First-principles data

Task: estimate the r²SCAN result for CdRb6O4 in P63mc.
Answer: cell volume 494.3 Å³ and number of atoms in the cell 22

Task: estimate the r²SCAN result for Cs2MoOF5 in I4mm.
Answer: unit-cell volume 380.5 Å³ and number of formula units Z 2

Task: estimate the r2SCAN+rVV10 result for Pr3PbTe2 in Immm.
Answer: unit cell volume (Z = 2) 400.1 Å³ and volume per atom 33.34 Å³

Task: estimate the r2SCAN+rVV10 result for BeSi2Sb2 in I-4.
Answer: unit-cell volume 1871 Å³ and number of atoms in the cell 80

Q: What does r²SCAN give for TaNb2C3 in Immm?
A: The unit cell volume is 134.5 Å³, the number of atoms in the cell is 12 and the volume per atom is 11.21 Å³.

Q: What does GFN1-xTB (tight binding) give for Ga6AsP4Sb in P1?
A: The volume of the conventional unit cell is 297.0 Å³ and the number of atoms in the cell is 12.

Q: What does PBE+U give for NiMg2Rb3F9 in P63/mmc?
A: The cell volume V is 439.5 Å³ and the number of atoms in the cell is 30.

Q: What does PBEsol give for GaAl2As2Bi in I-4m2?
A: The unit cell volume (12 atoms) is 306.8 Å³.